crystal & space group & theory & v$_L$ (polycrystal) [km s⁻¹] & polycrystalline transverse sound velocity [km s⁻¹] & Debye temperature θ$_D$ calculated from elastic constants [K] \\
\hline
Cd$_2$ZnS$_3$ & Cmc2$_1$ & r²SCAN, from the elastic constants & 4.54 & 2.17 & 254 \\